DFT results

compound  symmetry  method  result
CdNiS2  Fd-3m  LDA  cell volume V 984.3 Å³; number of formula units Z 16
CaCu5-type SrCu5  P6/mmm  r2SCAN  unit-cell volume 93.84 Å³; number of atoms in the cell 6
Ce5N4F  C2/m  r2SCAN  cell volume 331.6 Å³; number of formula units Z 2
K2MgSiTe4  I-4  PBE0+SOC  unit cell volume 595.3 Å³; number of formula units Z 2
NiAl7  Fmmm  PBEsol  conventional cell volume (Z = 4) 478.4 Å³
rock-salt yttrium arsenide  -  r2SCAN  volume of the conventional unit cell (8 atoms) 197.6 Å³
CaSc4In5  P4/mmm  r2SCAN  unit cell volume 234.3 Å³; number of atoms in the cell 10; volume per atom 23.43 Å³
PtPdZn  I4mm  SCAN  unit cell volume (Z = 2) 84.49 Å³
Al2N  R-3m  rVV10  conventional cell volume (hexagonal axes, Z = 6) 202.7 Å³
ZnAsP  I212121  PBEsol  cell volume 231.8 Å³; number of formula units Z 4
RuRh2Ga3  P4/mmm  PET-OMat-S (machine-learned potential)  volume of the conventional unit cell (6 atoms) 83.67 Å³; volume per atom 13.95 Å³
SbTe3  R3m  AM05  unit-cell volume (hexagonal axes) 369.1 Å³; number of formula units Z 3
RbAcHgO3  P21/m  r2SCAN  cell volume (12 atoms) 276.0 Å³; volume per atom 23.00 Å³
BaCa3S4  Cmmm  PBEsol  unit cell volume (16 atoms) 396.4 Å³
Pr2MgSnO6  P4/mmm  PET-OMat-S (machine-learned potential)  volume of the unit cell (10 atoms) 129.4 Å³
GaS  C2/m  r2SCAN+D4  unit cell volume (24 atoms) 523.9 Å³
cubic K2SeBr6  Fm-3m  PBE+D3(BJ)  cell volume V (36 atoms) 1124 Å³; volume per atom 31.21 Å³
Ca14CdZnO16  P4/mmm  HSE06  volume of the unit cell 431.7 Å³; number of formula units Z 1; volume per atom 13.49 Å³
Li4MnU3Se8  R-3m  r2SCAN  unit-cell volume (hexagonal axes) 1119 Å³; number of formula units Z 3
Na2CuTlF6  Fm-3m  MACE-MPA-0 (machine-learned potential)  volume of the unit cell 648.5 Å³; number of formula units Z 4
CaIrSn3  I4mm  PBEsol  conventional cell volume 247.5 Å³; number of formula units Z 2
Dy2FeAsO7  Imma  r2SCAN+U  unit-cell volume (Z = 4) 500.3 Å³
Bi4SeS2  C2/m  rev-vdW-DF2  volume of the unit cell (Z = 2) 407.4 Å³
VRh  Cmmm  HSE06  volume of the unit cell 105.8 Å³; number of atoms in the cell 8